Computed values

r2SCAN predicts that Br1 N1 Zn2 (space group Pna21, No. 33) has a formation energy of -0.52 eV/atom. r2SCAN gives Ce1 Mg1 Si2 (space group I41/amd, No. 141) a formation energy of -0.58 eV/atom.